defect chalcopyrite ZnGa₂Se₄, Se vacancy defect (VSe), in the growth limit that most favours this defect; r2SCAN with HSE06 band edges; formation energy in the +2 charge state with the Fermi level at the valence band maximum 0.11 eV; formation energy in the +1 charge state with the Fermi level at the valence band maximum 1.33 eV; formation energy in the 0 charge state with the Fermi level at the valence band maximum 1.81 eV; formation energy in the -1 charge state with the Fermi level at the valence band maximum 4.08 eV; formation energy in the -2 charge state with the Fermi level at the valence band maximum 5.92 eV